polar orthorhombic ZrO2(110)/rhombohedral AlF3(01-12) was studied in r2SCAN+rVV10, where its ideal work of separation (W_sep) equals 1.35 J/m², its minimum interfacial distance equals 1.79 Å and its interface dipole equals -3.56 eV.